First-principles data

## monoclinic ZnAlF5 (C2/c)
r2SCAN results
unit cell volume (28 atoms): 314.7 Å³

## LaScIr (P4/nmm)
HSE12 results
unit cell volume (Z = 2): 143.7 Å³
volume per atom: 23.95 Å³

## orthorhombic TaMo3Rh2Co2 (Fmm2)
PBEsol results
unit cell volume (32 atoms): 438.6 Å³

## LaGaAs2 (Pnma)
HSE06 results
unit cell volume: 398.1 Å³
number of atoms in the cell: 16

## hexagonal CrMoN2 (P-6m2)
PBEsol results
remark: not the ground state
unit cell volume (Z = 1): 35.80 Å³
volume per atom: 8.950 Å³

## monoclinic NiMnO(BO3) (Pc)
r²SCAN+U results
unit cell volume (Z = 4): 267.4 Å³

## Ti2CN (C2/m)
GFN1-xTB (tight binding) results
unit cell volume (Z = 6): 228.7 Å³
volume per atom: 9.529 Å³

## cubic FeCo3 (Fm-3m)
MACE-MPA-0 (machine-learned potential) results
unit cell volume: 182.8 Å³
number of atoms in the cell: 16

## Fe7CrMo12O48 (R3)
r²SCAN+U results
unit cell volume (hexagonal axes): 3480 Å³
number of atoms in the cell: 204

## CdAlSiN3 (P21)
SevenNet-l3i5 (machine-learned potential) results
unit cell volume (12 atoms): 139.5 Å³

## trigonal AlIn2Si3C3N3 (P31m)
MACE-MPA-0+D3(BJ) (machine-learned potential) results
unit cell volume (12 atoms): 140.7 Å³

## HfPtAl (P63/mmc)
HSE06 results
unit cell volume: 103.5 Å³
number of atoms in the cell: 6
volume per atom: 17.26 Å³

## LiCuInAlTe4 (I-4)
PBEsol results
unit cell volume: 468.5 Å³
number of atoms in the cell: 16

## trigonal InGaAlSb3 (P3m1)
PBEsol results
unit cell volume: 185.0 Å³
number of atoms in the cell: 6

## orthorhombic Th2Ir5B4 (Fmmm)
r2SCAN results
unit cell volume (44 atoms): 631.0 Å³
volume per atom: 14.34 Å³

## Zr2SiSb3 (P-4m2)
r2SCAN results
unit cell volume (Z = 1): 133.1 Å³

## monoclinic Ga2In2AsSb3 (Pm)
PET-OMat-S+D3(BJ) (machine-learned potential) results
unit cell volume: 242.2 Å³
number of formula units Z: 1

## SiSe2 (I-42d)
rev-vdW-DF2 results
unit cell volume: 306.6 Å³
number of formula units Z: 4

## rhombohedral GeSi4 (R-3m)
GFN1-xTB (tight binding) results
unit cell volume (hexagonal axes, 30 atoms): 672.6 Å³

## triclinic LiAgSc2Se3Te (P1)
r2SCAN results
unit cell volume (Z = 1): 228.5 Å³

## rhombohedral Na2LiRh3S6 (R-3)
SOGGA results
unit cell volume (hexagonal axes, 36 atoms): 602.7 Å³
volume per atom: 16.74 Å³

## Pb2In3GaO8 (R-3m)
PBEsol results
unit cell volume (hexagonal axes): 605.9 Å³
number of formula units Z: 3

## monoclinic Sr2AuZn2 (C2/m)
r2SCAN results
unit cell volume: 550.6 Å³
number of atoms in the cell: 20

## tetragonal lead difluoride (P42/mnm)
PET-MAD-S 1.6 (machine-learned potential) results
unit cell volume (Z = 2): 123.3 Å³
volume per atom: 20.56 Å³

## Tl2CdTiS4 (I-42m)
TM results
unit cell volume (16 atoms): 384.3 Å³

## trigonal Ni3AlSn (P-3m1)
r2SCAN results
unit cell volume: 1083 Å³
number of atoms in the cell: 80

## rhombohedral Sr2Ir3Ge (R-3m)
optB88-vdW results
unit cell volume (hexagonal axes): 352.4 Å³
number of formula units Z: 3

## MnFeCu4Ga6 (I4/mmm)
r2SCAN results
remark: doubtful
unit cell volume: 318.3 Å³
number of atoms in the cell: 24

## trigonal tellurium (P3121)
rSCAN results
remark: doubtful: it relaxed to a cell whose proportions differ from the given one's by over 8%
unit cell volume (3 atoms): 107.9 Å³

## rhombohedral NiIn2SnO6 (R3)
HSE12 results
unit cell volume (hexagonal axes, 30 atoms): 352.2 Å³

## orthorhombic IrCuZn4 (Cmcm)
r2SCAN results
unit cell volume: 318.0 Å³
number of formula units Z: 4

## Cs2SnPbI6 (P4/mmm)
PBEsol results
unit cell volume: 476.5 Å³
number of formula units Z: 1